Calculated properties

TaCo₂B₄ (Immm) was studied in hybrid DFT (HSE06), where its unit-cell volume equals 115.4 Å³ and its number of atoms in the cell equals 14.

Within MACE-MPA-0 (machine-learned potential), ZrRuN (P4/nmm) is found to have a unit cell volume (Z = 2) of 78.85 Å³.

Ni6In2BiSb (Pmm2) was studied in DFT-PBE, where its cell volume equals 162.8 Å³ and its number of formula units Z equals 1.

GdCrO₄ (I4₁/amd) was studied in DFT-PBE, where its unit cell volume (Z = 4) equals 333.8 Å³.

Within rVV10, Bi₂Sb₂STe₅ (P2/m) is found to have a conventional cell volume of 336.3 Å³ and a number of atoms in the cell of 10.

Within DFT (r2SCAN), Zr₂TaB₆ (P6/mmm) is found to have a unit cell volume (Z = 1) of 88.65 Å³ and a volume per atom of 9.850 Å³.

Within DFT (r2SCAN), Ba4SrMgN2Bi2 (Cmmm) is found to have a unit-cell volume of 614.2 Å³, a number of formula units Z of 2 and a volume per atom of 30.71 Å³.

CsSc₂Zr₁₄Ga₄Si₁₀Sb₂ (Cmmm) was studied in DFT (r2SCAN), where its conventional cell volume (66 atoms) equals 1309 Å³.

Within DFT (r2SCAN), GaAl₃N₄ (P3m1) is found to have a unit cell volume of 86.14 Å³ and a number of formula units Z of 1.

AgSnBi (P4/nmm) was studied in DFT-PBEsol, where its cell volume V equals 159.0 Å³ and its number of formula units Z equals 2.

Within r²SCAN+rVV10, Zn₅TeSe₄ (P3m1) is found to have a unit cell volume of 471.2 Å³ and a number of formula units Z of 2.

BaSrGaSbO₆ (F4̄3m) was studied in hybrid DFT (HSE06), where its unit cell volume equals 504.0 Å³ and its number of formula units Z equals 4.